compound	symmetry	case	theory	result
V2O3F2	C2/m, monoclinic	temperature: 300	r2SCAN+U+rVV10	share of the heat-carrying phonons' scattering that is by four-phonon collisions at 300 K by the Boltzmann equation in r2SCAN+U 25.7 %; free path beyond which half of the heat is carried at 300 K by the Boltzmann equation in r2SCAN+U 20.9 nm
MgMoO4 (magnesium molybdate)	I4_132, cubic	temperature: 300	r2SCAN+U	share of the heat-carrying phonons' scattering that is by four-phonon collisions at 300 K by the Boltzmann equation in r2SCAN+U 6.1 %
NiRu(BO3)2	R-3	temperature: 300	r2SCAN+U	share of the heat-carrying phonons' scattering that is by four-phonon collisions at 300 K by the Boltzmann equation in r2SCAN+U 3.0 %; free path beyond which half of the heat is carried at 300 K by the Boltzmann equation in r2SCAN+U 45.6 nm; rise in the lattice thermal conductivity in r2SCAN+U at 300 K with one isotope of each element 2.6 %